DFT results

Q: What does r2SCAN+U shifted to the HSE06 gap give for Ti2Cr3Mn3O16 in P1?
A: The principal refractive index at 589 nm (axis inclined 22° to c) is 2.53, the refractive index at 589 nm for light polarized at 52° to b is 2.74 and the n(589 nm) at 25° from the a axis is 3.01.

Task: estimate the r2SCAN+rVV10 shifted to the HSE06 gap result for C11H15CrN2O10 in C2/c.
Answer: refractive index n for 589 nm light polarised almost normal to the a–b plane 1.52, n(589 nm) at 8° from the a axis 1.70 and b-axis refractive index at 589 nm 2.00

Task: estimate the r2SCAN+U+rVV10 shifted to the HSE06 gap result for C20H28CoNa2O26 in P-1.
Answer: n(589 nm) at 23° from the a axis 1.48, refractive index at 589 nm for light polarized at 35° to b 1.83 and refractive index n for 589 nm light polarised normal to (001) 1.84

Q: What does r2SCAN shifted to the HSE06 gap give for K3SmP2O8 in P2_1/m?
A: The n(589 nm) at 21° from the a axis is 1.65, the b-axis refractive index at 589 nm is 1.65 and the principal refractive index at 589 nm (axis inclined 22° to c) is 1.66.

Q: What does r2SCAN+rVV10 shifted to the HSE06 gap give for K4Ge(P2S6)2 in C2/c?
A: The b-axis refractive index at 589 nm is 2.14, the RI (589 nm, ⊥ bc plane) is 2.27 and the n_c(589 nm) is 2.37.

Task: estimate the r2SCAN+U shifted to the HSE06 gap result for CoLi2Fr2O4 in P-1.
Answer: refractive index at 589 nm for light polarized at 30° to b 1.94, n(589 nm) at 30° from the a axis 1.99 and principal refractive index at 589 nm (axis inclined 28° to c) 2.02

Task: estimate the r2SCAN shifted to the HSE06 gap result for Bi2Ni4Ti3Sb2 in I-42m.
Answer: refractive index perpendicular to the c axis at 589 nm 4.86 and n_c(589 nm) 4.61

Q: What does r2SCAN shifted to the HSE06 gap give for MgTeO4 in Pnc2?
A: The refractive index along the a axis at 589 nm is 1.95, the b-axis refractive index at 589 nm is 1.94 and the n_c(589 nm) is 1.93.

Task: estimate the r2SCAN+rVV10 shifted to the HSE06 gap result for CsScV2S7 in C2.
Answer: refractive index n for 589 nm light polarised almost normal to the a–b plane 2.73, b-axis refractive index at 589 nm 2.95 and n(589 nm) at 5° from the a axis 3.14

Q: What does r2SCAN+rVV10 shifted to the HSE06 gap give for Rb2Li2PuSe4 in C2/m?
A: The principal refractive index at 589 nm (axis inclined 20° to c) is 2.42, the n(589 nm) at 39° from the a axis is 2.60 and the b-axis refractive index at 589 nm is 2.73.

Task: estimate the r2SCAN shifted to the HSE06 gap result for Li2Rb2SiO4 in P-1.
Answer: refractive index at 589 nm for light polarized at 38° to b 1.61, n(589 nm) at 19° from the a axis 1.63 and principal refractive index at 589 nm (axis inclined 27° to c) 1.63

Q: What does r2SCAN shifted to the HSE06 gap give for Hg2NaCs3F8 in P-3m1?
A: The refractive index perpendicular to the c axis at 589 nm is 1.55 and the n_c(589 nm) is 1.61.